Simulation summary

orthorhombic Sb2S3 in Pnma, 2D form, 1 layer | PET-MAD-S 1.6+D3(BJ) (machine-learned potential) | cleavage energy 0.47 J/m2
monoclinic Ir2BaSe4 in P2/m | HSE06 hybrid DFT | computed direct gap E_g^dir 1.83 eV
tetragonal Ru2Ti in I4/mcm | DFT (PBEsol) | cell volume per atom 14.5 Å³ per atom
MgZnTi2O6 in R3, compare: mixture | LDA against the same mixture | LDA energy relative to the mixture of competing phases 0.0 meV atom⁻¹
trigonal MoZnBa2O6 in P-3m1 | HSE06 hybrid DFT | computed direct gap E_g^dir 3.73 eV | D_calc 5.92 g/cm^3 | energy relative to competing phases 172 meV atom⁻¹
orthorhombic Pd3Yb2Ge5 in Ibam | r2SCAN meta-GGA | net magnetic moment μ 0.00 μB per atom
rhombohedral Cd2AsBr in R3m | DFT (PBEsol) | computed maximum bandgap in the neighbourhood of the Fermi energy 0.479 eV | computed occupied-unoccupied gap 0.000 eV
rock-salt TiC, +3.38% shear strain between [110] and [001] | MEAM (force field) (remark: without LO-TO splitting) | ω_max(Γ) 697 1/cm
Th2SnTe in R-3m | r2SCAN meta-GGA | D_calc 9.05 g/cm^3 | atomisation energy per atom 5.31 eV/atom | electronic DOS g(E_F) 0.756 per eV per atom
zinc-blende SnC | DFT (PBEsol) | computed E_gap 0.81 eV
BaAlSi in P-6m2 | RPBE | DOS near E_F (about ±0.2 eV) 0.549 states/eV per atom | Fermi velocity averaged over the Fermi surface 4.245 10⁵ m/s
tetragonal BeCd2Se3 in I-4m2 | DFT (PBEsol) | formation energy -0.57 eV/atom
BeThN2 in Cmc21 | r2SCAN+rVV10 | formation energy -1.56 eV/atom
orthorhombic NiCoMo2 in Pmmm | r2SCAN meta-GGA | DOS near E_F (about ±0.2 eV) 0.747 states/eV per atom | Fermi velocity averaged over the Fermi surface 3.571 10⁵ m/s | orientationally averaged unscreened plasma frequency 5.790 eV | ρ × λ (directional average) 8.573 10⁻¹⁶ Ω m²
orthorhombic PbSrBa in Pnma | HSE06 hybrid DFT | computed direct gap E_g^dir 0.46 eV | D_calc 5.61 g/cm^3 | energy relative to competing phases -20 meV atom⁻¹
cubic SnAuTi in F-43m | r2SCAN meta-GGA | highest magnetic moment on any atom 0.89 μ_B | magnetic polarization J 0.18 T | absolute value of the spin polarization at E_F 94 % | energetic preference for ferromagnetism over the lowest-lying alternative ordering 6 meV per magnetic atom